DFT results

Formula  Symmetry  System  Theory  Remark  Result
BaCa2P2  P-3m1  -  PBE0  -  average volume per atom 30.8 A^3/atom
Cu$_{3}$MnSe$_{4}$  P$\bar{4}$3m  -  r2SCAN  -  ⟨V$_{Bader}$⟩(Cu) 14.3 Å³; ⟨V$_{Bader}$⟩(Mn) 11.2 Å³; ⟨V$_{Bader}$⟩(Se) 29.9 Å³
BaGd2O4  Fd-3m  neutral Ba interstitial, 28-atom cell, from the pure elements  SevenNet-l3i5 (machine-learned potential)  doubtful: a label or description may not fit the structure that was computed  E$_{form}$ 2.51 eV
NbRhGe  F$\bar{4}$3m  point defect In$_{Ge}$  r2SCAN with HSE06 band edges  -  (0/−) charge transition level above the VBM 0.01 eV; (0/−) charge transition level below the CBM 1.34 eV